Computed values

According to DFT (r2SCAN), the La-Ti-Ir compound LaTiIr (P4/nmm) has a nearest neighbours (Ti–Ir) of 2.57 Å and a nearest neighbours (La–Ir) of 2.96 Å.

According to r²SCAN+rVV10, the thallium neptunium tin telluride Tl3NpSn2Te6 (C2/m) has a nearest neighbours (Np–Te) of 3.05 Å, a nearest neighbours (Sn–Te) of 3.11 Å and a nearest neighbours (Tl–Te) of 3.38 Å.

According to DFT (r2SCAN), the magnesium ruthenium silicide MgRu5Si4 (P4/mmm) has a nearest neighbours (Ru–Si) of 2.42 Å and a nearest neighbours (Mg–Ru) of 2.73 Å.

At the DFT (r2SCAN) level, the Sr-Cu-Zn compound Sr2Cu3Zn5 (P-4m2) shows a nearest neighbours (Cu–Cu) of 2.47 Å, a nearest neighbours (Cu–Zn) of 2.47 Å, a nearest neighbours (Zn–Zn) of 2.57 Å and a nearest neighbours (Sr–Cu) of 3.27 Å.